Computed values

Calculations on the (011̄2) face of nickel tin fluoride NiSnF₆ (R3̄, #148) (outermost layer a half layer of F, subsurface 2 F and NiSn, from the bulk band edges) with r2SCAN+U yield a surface electron affinity of 5.43 eV.
Calculations on a Ce-on-Zn substitution in wurtzite-derived Zn₃WN₄ (on the 2a site, fractional coordinates 0, 0.17, 0) with HSE06 yield a transition level above valence band (+2/+1) of 1.06 eV, a transition level below conduction band (+2/+1) of 2.79 eV, a transition level above valence band (+1/0) of 3.37 eV, a transition level below conduction band (+1/0) of 0.47 eV, a transition level above valence band (0/-1) of 3.73 eV and a transition level below conduction band (0/-1) of 0.12 eV.